Simulation summary

formula; space group; case; functional; result
FeCo2Ni2Pt; Amm2, #38; 50% unlike-species pairs, Amm2 ordering; r2SCAN; "volumetric mass density 11.40 g cm⁻³; average nearest-neighbor distance 2.492 Å; lattice parameter a 7.230 Å; unit cell dimension b 3.624 Å; unit cell dimension c 10.81 Å"
TiMnIrZn; F-43m, #216; -; r2SCAN; "ε_2^inter(0.5 eV) 35; ε_2^inter(0.75 eV) 24; ε_2^inter(1 eV) 16; ε_2^inter(1.25 eV) 25; ε_2^inter(1.5 eV) 28; ε_2^inter(2 eV) 16"
ZrSn3; Cmcm; -; r2SCAN; "C11 122 GPa; C12 44.4 GPa; C13 69.1 GPa; C22 139 GPa; C23 47.7 GPa; C33 133 GPa"
ordered NbAs0.125P0.875; Cmm2, #35; -; r2SCAN+rVV10; density of electronic states g(E) within roughly 0.4 eV on either side of the Fermi level 0.222 states/eV per atom